r2SCAN+rVV10 shifted to the HSE06 gap predicts that triclinic C26H22Br2N2O2 (P-1, no. 2) has a photon energy at which the direct absorption coefficient reaches 1 μm⁻¹ of 2.84 eV, a calculated optical absorption onset relative to E_g of 0.06 eV, a photon energy at which the direct absorption coefficient reaches 10 μm⁻¹ of 3.34 eV, a 589 nm absorption coefficient due to k-conserving transitions of 0.00 per μm and an ideal solar conversion efficiency of a 0.5 micron thick PV cell without phonon-assisted absorption of 6.1 %. r2SCAN+rVV10 with HSE06 band edges predicts that a Co atom occupying a Ga lattice site in monoclinic InGa2As3 (Cc, no. 9) (4a site at (0.5, 0.25, -0.0)) has a charge-state transition level (0/-1) referenced to the VBM of 0.22 eV and a charge-state transition level (0/-1) under the CBM of 0.79 eV. HSE gives monoclinic Ga4AlAs3N2 (C2, no. 5) (under an applied pressure of 16 GPa) a calculated band-gap energy of 1.5 eV. r²SCAN predicts that tetragonal Ag2InGeS4 (I-4, no. 82) has a Ge 4s-band center vs. E_F (occupied states) of -8.86 eV, a Ge 4p orbital occupancy per atom of 1.9, a S 3p orbital occupancy per atom of 4.7 and a S 3p-band center vs. E_F (occupied states) of -4.33 eV. r²SCAN predicts that Cd4PbTe5 (R-3m) has a cell length a of 4.357 Å, a lattice parameter c of 53.51 Å, a crystallographic density D_x of 7.332 g/cc and a mean nearest-neighbour distance of 3.060 Å. r2SCAN with HSE06 band edges gives a N atom occupying a S lattice site in orthorhombic HgZn2S3 (Fdd2, no. 43) (Wyckoff site 16b, x = 0.0, y = 0.26, z = 0.13, growth conditions minimizing the defect formation energy) a ΔE_f(q = +3) with the Fermi energy at the VBM of 3.49 eV, a ΔE_f(q = +2) with the Fermi energy at the VBM of 3.45 eV and a ΔE_f(q = -1) with the Fermi energy at the VBM of 4.56 eV. r²SCAN predicts that hexagonal LaNb6Sn6 (P6/mmm, no. 191) has an ε_2 at 0.5 eV excluding the intraband (Drude) term of 69, an ε_2 at 0.75 eV excluding the intraband (Drude) term of 49, an ε_2 at 1 eV excluding the intraband (Drude) term of 37, an ε_2 at 1.25 eV excluding the intraband (Drude) term of 34, an ε_2 at 1.5 eV excluding the intraband (Drude) term of 27 and an ε_2 at 2 eV excluding the intraband (Drude) term of 19. HSE06+SOC predicts that electrons in Ca2AgTaO6 (P21/m) has a maximum power factor divided by relaxation time at 300 K of 7.4 ×10¹⁰ W/(m K² s), a maximum power factor divided by relaxation time at 600 K of 21 ×10¹⁰ W/(m K² s) and a maximum power factor divided by relaxation time at 900 K of 32 ×10¹⁰ W/(m K² s). r²SCAN predicts that Ca5Ga9 (Cmcm) has a partial DOS of Ca 3d states at E_F per eV and Ca atom of 0.19, a partial DOS of Ga 4s states at E_F per eV and Ga atom of 0.026 and a partial DOS of Ga 4p states at E_F per eV and Ga atom of 0.19. Experiment gives BaMg2Bi2 (Al2CaSi2 type, P-3m1) a density of 5.95 g/cm³ (X-ray density). r2SCAN+rVV10 predicts that orthorhombic BaMg2Bi2 (Fddd, no. 70) has an energy above the convex hull of 87 meV atom⁻¹, an E_coh per atom of 2.90 eV atom⁻¹, a crystallographic density D_x of 5.79 g/cc and a formation enthalpy with spin-orbit coupling of -0.682 eV atom⁻¹. PBEsol+DMFT predicts that a Mo atom occupying a Ta lattice site in Ta2AlC MAX phase (P63/mmc, no. 194) (1/16 substitution) has a largest long-lived d-shell local moment in the paramagnetic state of 0.087 μB and a largest instantaneous d-shell magnetic moment of 1.752 μB. r2SCAN with HSE06 band edges gives a B atom occupying a N lattice site in sinoite (Si2ON2) (remark: further charges may be stable) a luminescence band width at 300 K for capture of an electron by the defect with charge 0 of 0.68 eV.